DFT results

crystal, symmetry, system, method, remark, surface energy [J/m²]
tetragonal Zr2TiZn3 (101), No. 123, d_slab = 6.1 Å, LDA, doubtful: it includes the strain energy of another functional's geometry, 2.2